trigonal HfSnS<sub>4</sub> in P-3m1, (0001) plane strained biaxially by +1% by vdW-DF-cx -> cell volume per atom 22 Å^3/atom
Y2Ni4Ga3Sn in P-4m2 by r2SCAN meta-GGA -> Y-4d N(E<sub>F</sub>) per eV per Y atom 0.69, Ni-3d N(E<sub>F</sub>) per eV per Ni atom 0.61, Ga-4s N(E<sub>F</sub>) per eV per Ga atom 0.042, Ga-4p N(E<sub>F</sub>) per eV per Ga atom 0.43, Sn-5s N(E<sub>F</sub>) per eV per Sn atom 0.019, Sn-5p N(E<sub>F</sub>) per eV per Sn atom 0.33
monoclinic sodium yttrium bromide(010) slab in P2<sub>1</sub>/c, half a plane of Br termination above half a plane of Br, Na, Br, NaY, Br, Na, 2 Br, 2 Br and Na, from the bulk band edges by r2SCAN+rVV10 -> surface ionization potential 7.4 eV
monoclinic Y<sub>2</sub>Bi<sub>2</sub>O<sub>7</sub> in P2<sub>1</sub> by r2SCAN meta-GGA -> E<sub>hull</sub> 115 meV per atom, E<sub>coh</sub> 5.25 eV/atom, density 7.44 g/cm3, formation energy E<sub>f</sub> calculated with spin–orbit coupling (SOC) -2.196 eV/atom
trigonal BaCa<sub>7</sub>Mn<sub>15</sub>BeP<sub>16</sub> in P3m1 by r2SCAN meta-GGA -> cell volume per atom 20 Å^3/atom
orthorhombic chlorine trifluoride in Pnma by r2SCAN+rVV10 -> E<sub>form</sub> -0.7 eV/atom
monoclinic FrMgSbTe<sub>3</sub> in P2<sub>1</sub>/m by r2SCAN+rVV10 -> E<sub>hull</sub> 17 meV per atom, density 5.23 g/cm3, formation energy E<sub>f</sub> calculated with spin–orbit coupling (SOC) -0.749 eV/atom
rhombohedral ZnSnAsP in R3m by HSE06 + SOC -> 300 K conductivity-to-relaxation-time ratio (undoped) 1.4e-05 ×10¹⁸ per Ω m s, 600 K conductivity-to-relaxation-time ratio (undoped) 0.011 ×10¹⁸ per Ω m s, 900 K conductivity-to-relaxation-time ratio (undoped) 0.15 ×10¹⁸ per Ω m s